First-principles data

Compound & Space group & Functional & Result \\
\hline
orthorhombic ErNiGa$_2$ & Cmcm & r2SCAN & minimum nickel–gallium bond distance d$_{min}$ 2.47 Å; minimum erbium–nickel bond distance d$_{min}$ 2.80 Å \\
trigonal Au$_4$Ga$_3$Sn$_3$ & P3m1 & r2SCAN & minimum gold–gallium bond distance d$_{min}$ 2.57 Å; minimum gold–tin bond distance d$_{min}$ 2.72 Å \\
tetragonal Y$_2$Pt$_4$Zn$_3$Ga & P$\bar{4}$m2 & r2SCAN & minimum platinum–zinc bond distance d$_{min}$ 2.45 Å; minimum platinum–gallium bond distance d$_{min}$ 2.54 Å; minimum yttrium–zinc bond distance d$_{min}$ 3.11 Å \\
Ca5Pd2Sn & I4/mcm & r2SCAN & minimum Pd–Pd interatomic distance 2.75 Å; minimum calcium–palladium bond distance d$_{min}$ 3.03 Å; minimum calcium–tin bond distance d$_{min}$ 3.35 Å \\
orthorhombic Cd$_2$OS & Pnma & r2SCAN & minimum cadmium–oxygen bond distance d$_{min}$ 2.14 Å; minimum cadmium–sulfur bond distance d$_{min}$ 2.55 Å \\
La3NiAl5 & P-62m & r2SCAN & minimum nickel–aluminum bond distance d$_{min}$ 2.79 Å; minimum Al–Al interatomic distance 2.81 Å; minimum lanthanum–nickel bond distance d$_{min}$ 2.88 Å \\
ThBrCl3 & Cmcm & r2SCAN+rVV10 & minimum thorium–bromine bond distance d$_{min}$ 2.73 Å; minimum thorium–chlorine bond distance d$_{min}$ 2.77 Å \\
orthorhombic BaAgO$_2$ & Cmcm & r2SCAN & minimum silver–oxygen bond distance d$_{min}$ 2.09 Å; minimum barium–oxygen bond distance d$_{min}$ 2.60 Å \\
monoclinic CuAu$_3$Al$_2$ & C2/m & r2SCAN & minimum gold–aluminum bond distance d$_{min}$ 2.59 Å; minimum copper–gold bond distance d$_{min}$ 2.60 Å \\
LaY2Au6 & Immm & r2SCAN & minimum Au–Au interatomic distance 2.75 Å; minimum yttrium–gold bond distance d$_{min}$ 3.00 Å; minimum lanthanum–gold bond distance d$_{min}$ 3.05 Å \\
monoclinic Nd$_2$MgPtO$_6$ & P2$_1$/c & r2SCAN & minimum platinum–oxygen bond distance d$_{min}$ 2.02 Å; minimum magnesium–oxygen bond distance d$_{min}$ 2.04 Å; minimum neodymium–oxygen bond distance d$_{min}$ 2.36 Å \\
rhombohedral CoHfF$_6$ & R$\bar{3}$ & r2SCAN+U & minimum hafnium–fluorine bond distance d$_{min}$ 2.00 Å; minimum cobalt–fluorine bond distance d$_{min}$ 2.03 Å \\
BiSbO4 & Cmcm & r2SCAN & minimum antimony–oxygen bond distance d$_{min}$ 1.91 Å; minimum bismuth–oxygen bond distance d$_{min}$ 2.27 Å \\
monoclinic BaLaBS$_4$ & P2$_1$/m & r2SCAN & minimum boron–sulfur bond distance d$_{min}$ 1.93 Å; minimum lanthanum–sulfur bond distance d$_{min}$ 2.85 Å; minimum barium–sulfur bond distance d$_{min}$ 3.19 Å \\
triclinic C$_9$H$_8$N$_2$O$_7$S & P$\bar{1}$ & r2SCAN+rVV10 & minimum C–C interatomic distance 1.37 Å; minimum oxygen–sulfur bond distance d$_{min}$ 1.46 Å \\
tetragonal cesium tetraperoxotantalate (Cs$_3$Ta(O$_2$)$_4$) & I$\bar{4}$2m & r2SCAN & minimum O–O interatomic distance 1.49 Å; minimum tantalum–oxygen bond distance d$_{min}$ 2.00 Å; minimum cesium–oxygen bond distance d$_{min}$ 2.98 Å \\
orthorhombic Cr$_2$O$_2$ClF & Pmm2 & r2SCAN+U+rVV10 & minimum chromium–fluorine bond distance d$_{min}$ 1.96 Å; minimum chromium–oxygen bond distance d$_{min}$ 1.98 Å; minimum chromium–chlorine bond distance d$_{min}$ 2.31 Å \\
hexagonal HfZr$_5$ & P$\bar{6}$2m & r2SCAN & minimum hafnium–zirconium bond distance d$_{min}$ 3.16 Å; minimum Zr–Zr interatomic distance 3.18 Å \\
La4RuGe & C2/c & r2SCAN & minimum lanthanum–ruthenium bond distance d$_{min}$ 2.74 Å; minimum lanthanum–germanium bond distance d$_{min}$ 3.16 Å \\
CsNiUTe3 & Cmcm & r2SCAN+rVV10 & minimum nickel–tellurium bond distance d$_{min}$ 2.58 Å; minimum uranium–tellurium bond distance d$_{min}$ 3.00 Å; minimum cesium–tellurium bond distance d$_{min}$ 3.77 Å \\
orthorhombic Zr$_2$Ag$_3$Al$_2$ & Cmmm & r2SCAN & minimum Al–Al interatomic distance 2.58 Å; minimum silver–aluminum bond distance d$_{min}$ 2.72 Å; minimum Ag–Ag interatomic distance 2.78 Å; minimum zirconium–aluminum bond distance d$_{min}$ 2.87 Å \\
triclinic C$_8$H$_{12}$F$_6$N$_4$O$_6$S$_2$Zn & P$\bar{1}$ & r2SCAN+rVV10 & minimum carbon–hydrogen bond distance d$_{min}$ 1.08 Å; minimum carbon–nitrogen bond distance d$_{min}$ 1.16 Å; minimum carbon–fluorine bond distance d$_{min}$ 1.33 Å; minimum oxygen–sulfur bond distance d$_{min}$ 1.44 Å; minimum zinc–nitrogen bond distance d$_{min}$ 1.98 Å \\
monoclinic Ce$_2$I$_3$Br$_2$ & C2/m & r2SCAN+U & minimum cerium–bromine bond distance d$_{min}$ 3.05 Å; minimum cerium–iodine bond distance d$_{min}$ 3.30 Å \\
Ta3Cu3N & Fd-3m & r2SCAN & minimum tantalum–nitrogen bond distance d$_{min}$ 2.12 Å; minimum Cu–Cu interatomic distance 2.46 Å \\
monoclinic CsCN$_5$ & P2$_1$/c & r2SCAN & minimum N–N interatomic distance 1.26 Å; minimum carbon–nitrogen bond distance d$_{min}$ 1.34 Å; minimum cesium–nitrogen bond distance d$_{min}$ 3.24 Å \\
hexagonal Mg$_6$RhSn$_2$ & P$\bar{6}$2m & r2SCAN & minimum magnesium–rhodium bond distance d$_{min}$ 2.64 Å; minimum magnesium–tin bond distance d$_{min}$ 3.05 Å \\
orthorhombic NaLi$_2$AsS$_4$ & Pmn2$_1$ & r2SCAN & minimum arsenic–sulfur bond distance d$_{min}$ 2.17 Å; minimum lithium–sulfur bond distance d$_{min}$ 2.42 Å; minimum sodium–sulfur bond distance d$_{min}$ 2.84 Å \\
rhombohedral BiIn$_2$CrO$_6$ & R3 & r2SCAN+U & minimum chromium–oxygen bond distance d$_{min}$ 2.01 Å; minimum indium–oxygen bond distance d$_{min}$ 2.13 Å; minimum bismuth–oxygen bond distance d$_{min}$ 2.28 Å \\
monoclinic IrBr$_2$Cl$_2$ & P2/m & r2SCAN+rVV10 & minimum iridium–chlorine bond distance d$_{min}$ 2.29 Å; minimum iridium–bromine bond distance d$_{min}$ 2.43 Å \\
triclinic C$_{26}$H$_{34}$N$_4$O$_6$S$_2$ & P$\bar{1}$ & r2SCAN+rVV10 & minimum hydrogen–nitrogen bond distance d$_{min}$ 1.01 Å; minimum hydrogen–oxygen bond distance d$_{min}$ 1.04 Å; minimum carbon–hydrogen bond distance d$_{min}$ 1.08 Å; minimum carbon–oxygen bond distance d$_{min}$ 1.23 Å; minimum carbon–nitrogen bond distance d$_{min}$ 1.31 Å; minimum C–C interatomic distance 1.38 Å \\
orthorhombic Y$_3$Au$_2$Zn$_9$ & Immm & r2SCAN & minimum Zn–Zn interatomic distance 2.45 Å; minimum gold–zinc bond distance d$_{min}$ 2.62 Å; minimum yttrium–zinc bond distance d$_{min}$ 3.03 Å \\
tetragonal LaAg$_2$Au$_4$ & I4/mmm & r2SCAN & minimum Ag–Ag interatomic distance 2.70 Å; minimum Au–Au interatomic distance 2.83 Å; minimum lanthanum–gold bond distance d$_{min}$ 3.11 Å \\